Calculations on Li2RuF6 (#136) (calculated at 300 K) with DFT-r2SCAN yield an a-axis lattice thermal conductivity of a single 100 nm grain of 2.8 W/mK, a grain-interior phonon thermal conductivity parallel to b at 100 nm grain size of 2.8 W/mK and a lattice thermal conductivity along the c axis within a single 100 nm grain of 2.2 W/mK.

With DFT-r2SCAN, we obtain for K$_{4}$SiGeP$_{4}$ (I222) (uniaxially strained by +2% along [001], zero transverse strain) a mean NN distance of 2.715 Å, a minimum first-shell distance around Ge of 2.350 Å and a first-shell Ge bond distance (max.) of 2.350 Å.

With DFT-r2SCAN, we obtain for La$_{5}$ZnPb$_{3}$ (P6$_{3}$/mcm) a density of states at the Fermi level of 0.77 per eV per atom.

With DFT-r2SCAN, we obtain for Gd$_{3}$Si$_{6}$N$_{11}$ (P4bm) an occupation n_2p per N atom of 4.5 and a mean energy of the filled nitrogen 2p states measured from the valence band edge of -3.22 eV.

With r2SCAN-L, we obtain for Pt$_{3}$Ge$_{2}$ (Cmcm) (remark: doubtful: it includes the strain energy of another functional's geometry) a formation enthalpy of -0.37 eV atom⁻¹.

Calculations on Sc2HfNbO (P4/mmm) with DFT-r2SCAN yield a Sc 3d partial density of states at the Fermi level per eV per Sc atom of 0.37, a Hf 5d partial density of states at the Fermi level per eV per Hf atom of 0.45, a Nb 4d partial density of states at the Fermi level per eV per Nb atom of 1.23 and an O 2p partial density of states at the Fermi level per eV per O atom of 0.009.

With r2SCAN+U+rVV10, we obtain for CrRhBr$_{6}$ (C2) a convex hull distance ΔE$_{hull}$ of 4 meV/atom and a volumetric mass density of 5.02 g/cm^3.

With r2SCAN+rVV10 and r2SCAN, we obtain for Cs2Zn3S4 (Ibam) a Fröhlich α (holes) of 2.90, a polaron binding energy E$_{p}$ (holes) of 86 meV, a hole-polaron mass m$_{pol}$ of 2.5 m_e and a mean longitudinal optical phonon energy of 28 meV.

With DFT-r2SCAN, we obtain for Ba4SrSn3O12 (Im-3m) an EFG tensor eigenvalue V$_{zz}$ for Ba of 3.22 ×10²¹ V/m², a η$_{Q}$(Ba) of 0.00, a Ba quadrupolar coupling constant C$_{Q}$ (absolute value) of 18.4 MHz, a maximum barium nuclear quadrupole resonance (NQR) frequency of 9.20 MHz, an EFG tensor eigenvalue V$_{zz}$ for Sr of 0.00 ×10²¹ V/m² and an EFG tensor eigenvalue V$_{zz}$ for Sn of -23.8 ×10²¹ V/m².

With DFT-r2SCAN, we obtain for Sr3CuIrO6 (C2/c) a 1D u$_{rms}$(Sr) at 0 K of 0.039 Å, a 1D u$_{rms}$(Cu) at 0 K of 0.041 Å, a 1D u$_{rms}$(Ir) at 0 K of 0.026 Å and a 1D u$_{rms}$(O) at 0 K of 0.057 Å.

With DFT-r2SCAN, we obtain for MgNb$_{3}$Fe$_{8}$ (R3m) an occupation n_4d per Nb atom of 4.4, an occupied Nb 4d band centre relative to E$_{F}$ of -2.43 eV, an occupation n_3d per Fe atom of 6.8 and an occupied Fe 3d band centre relative to E$_{F}$ of -2.56 eV.

With r2SCAN+U, we obtain for NiFeGaO4 (Imma) a vibrational free energy F$_{vib}$ at T = 50 K of 69 meV/atom, a vibrational free energy F$_{vib}$ at T = 100 K of 68 meV/atom, a vibrational free energy F$_{vib}$ at T = 200 K of 61 meV/atom, a vibrational free energy F$_{vib}$ at T = 298 K of 48 meV/atom, a vibrational free energy F$_{vib}$ at T = 600 K of -30 meV/atom and a vibrational free energy F$_{vib}$ at T = 1000 K of -189 meV/atom.

With DFT-r2SCAN, we obtain for Ruddlesden-Popper Sr$_{3}$Mo$_{2}$O$_{7}$ (I4/mmm) a computed bandgap energy of 0.00 eV.

With optB88-vdW, we obtain for Ba$_{3}$P$_{3}$O$_{10}$Cl (Pca2$_{1}$) a formation enthalpy of -2.89 eV atom⁻¹.

Calculations on Ta$_{In}$ in wolframite InTaO$_{4}$ (P2/c) with r2SCAN with HSE06 band edges yield a zero-phonon line (ZPL) for hole capture at q = +1 of 4.41 eV, an average phonon energy ⟨ħω⟩ for hole trapping at a defect of charge +1 of 83 meV and a free-to-bound emission peak (radiative hole capture, initial q = +1) of 3.87 eV.

Calculations on RbKRuBr6 (C2) with r2SCAN+rVV10 shifted to the HSE06 gap yield a static refractive index n(0) of 1.97, an optical permittivity ε$_{opt}$ of 3.87, a refractive index at 589 nm of 2.27, a birefringence Δn at long wavelengths of 0.086, an optical birefringence at 589 nm of 0.331 and a direct absorption onset at α = 1 μm⁻¹ of 1.86 eV.

Calculations on Sn$_{Al}$ (next to 3 Ag, 6 Al and 3 Cu) in Ag$_{2}$CuAl$_{4}$ (R3m) (1 of 16 replaced) with SOGGA yield an electronic density of states near the Fermi level (within about 0.4 eV) of 0.342 states/eV per atom.

With r2SCAN with HSE06 band edges, we obtain for Si$_{Cu}$ in Cu$_{2}$SiS$_{3}$ (Cmc2$_{1}$) (under the most favorable growth conditions for the defect) (remark: further charges may be stable) an E$_{form}$ (E$_{F}$ at midgap) of 3.10 eV.

Calculations on MnTi$_{4}$Se$_{8}$ (F$\bar{4}$3m) with DFT-r2SCAN yield an EFG tensor eigenvalue V$_{zz}$ for Mn of 0.23 ×10²¹ V/m², a η$_{Q}$(Mn) of 0.00, a Mn quadrupolar coupling constant C$_{Q}$ (absolute value) of 1.83 MHz, a maximum manganese nuclear quadrupole resonance (NQR) frequency of 0.550 MHz, an EFG tensor eigenvalue V$_{zz}$ for Ti of 1.91 ×10²¹ V/m² and a η$_{Q}$(Ti) of 0.07.

With r2SCAN+rVV10, we obtain for LiSrBi (Pnma) a Li-projected mean phonon frequency of 282 1/cm, a Sr-projected mean phonon frequency of 100 1/cm and a Bi-projected mean phonon frequency of 69 1/cm.

Calculations on Li$_{4}$Ce$_{3}$Se$_{8}$ (R$\bar{3}$m) with r2SCAN+rVV10 shifted to the HSE06 gap yield a static refractive index n(0) of 2.61, an optical permittivity ε$_{opt}$ of 6.79, a refractive index at 589 nm of 3.35, a birefringence Δn at long wavelengths of 0.253, an optical birefringence at 589 nm of 0.633 and a direct absorption onset at α = 1 μm⁻¹ of 1.88 eV.

With DFT-r2SCAN, we obtain for Mg$_{2}$Ni$_{2}$Sn (Immm) a smallest nickel–nickel separation d$_{min}$ of 2.37 Å, a distance between the nearest nickel and tin atoms of 2.51 Å and a distance between the nearest magnesium and nickel atoms of 2.74 Å.

Calculations on MgIn$_{4}$Sn$_{3}$ (Immm) with DFT-r2SCAN yield an occupation n_5p per Sn atom of 2.4 and an occupied Sn 5p band centre relative to E$_{F}$ of -2.89 eV.

With DFT-HSE06, we obtain for LiAlSiGeO$_{6}$ (P2) (biaxially strained by -0.5% in the (010) plane) a mean atomic volume of 13.8 A^3/atom.

With r2SCAN+rVV10, we obtain for Nb$_{2}$AlC(0001) (P6$_{3}$/mmc) on a GST(0001) (P$\bar{3}$m1) substrate a shortest film–substrate distance of 2.73 Å and a potential step due to the interface dipole of 0.45 eV.

Calculations on the (10-10) surface of SrPtIn (P-62m) (13.1 Å film) with r2SCAN+SOC yield an E$_{vac}$ − E$_{F}$ of 2.52 eV.

With DFT-r2SCAN, we obtain for BaInSi (P6$_{3}$/mmc) a mean atomic volume of 30.6 A^3/atom.

With r2SCAN+rVV10, we obtain for Ag$_{4}$SbSe$_{4}$ (C2/m) an occupied Se 4p band centre relative to E$_{F}$ of -3.07 eV.

With DFT-r2SCAN, we obtain for Hf$_{2}$ZrPt$_{4}$Sb$_{4}$ (I$\bar{4}$2m) (remark: signs depend on the cell's orientation) a second-order non-linear optical coefficient d14 of -166 pm/V.

Calculations on the (103) facet of Ni$_{5}$AlSi (P4/mmm) with DFT-r2SCAN yield a surface energy per unit area of 2.27 J m-2.

Calculations on MgAl$_{2}$Se$_{4}$ (I$\bar{4}$) with DFT-r2SCAN yield a formation enthalpy of -1.17 eV atom⁻¹.

Calculations on Na2PdS2 (Cmc21) with DFT-r2SCAN yield a static ε$_{r}$ of 10.8.